{"formula": "Zr", "sg": "Fm-3m", "xc": "optB88-vdW", "elastic stiffness c44 [GPa]": 46.06, "direction-averaged ω_p [eV]": 6.720, "orientationally averaged ρλ figure of merit [10⁻¹⁶ Ω m²]": 5.772, "ν_VRH": 0.348, "longitudinal wave speed c_L in a polycrystal [km s⁻¹]": 4.526, "speed of sound (shear waves, polycrystal) [km s⁻¹]": 2.186, "experiment": "Zr (P63/mmc): Poisson's ratio 0.33 (298 K, crystal bar), longitudinal speed of sound 4.65 km/s (polycrystal, 293 K); Zr (hexagonal, P63/mmc): transverse speed of sound 2250 m/s (298 K)"}
{"formula": "NiAgCu2", "sg": "P4/mmm, No. 123", "xc": "MACE-MPA-0 (machine-learned potential)", "elastic stiffness c44 [GPa]": 82.93, "ν_VRH": 0.335, "longitudinal wave speed c_L in a polycrystal [km s⁻¹]": 4.574, "speed of sound (shear waves, polycrystal) [km s⁻¹]": 2.281, "θ_D^el [K]": 322.3}
{"formula": "HfTi2C2N", "sg": "P-3m1, No. 164", "xc": "PET-OMat-S (machine-learned potential)", "elastic stiffness c44 [GPa]": 171.3, "ν_VRH": 0.220, "longitudinal wave speed c_L in a polycrystal [km s⁻¹]": 7.681, "speed of sound (shear waves, polycrystal) [km s⁻¹]": 4.605, "θ_D^el [K]": 686.4}
{"formula": "TiRu", "sg": "Pm-3m, No. 221", "case": "at the lattice parameters of HfRu", "xc": "DFT-PBEsol", "elastic stiffness c44 [GPa]": 51.81, "direction-averaged ω_p [eV]": 3.945, "orientationally averaged ρλ figure of merit [10⁻¹⁶ Ω m²]": 19.69, "ν_VRH": 0.232, "longitudinal wave speed c_L in a polycrystal [km s⁻¹]": 5.230, "speed of sound (shear waves, polycrystal) [km s⁻¹]": 3.088}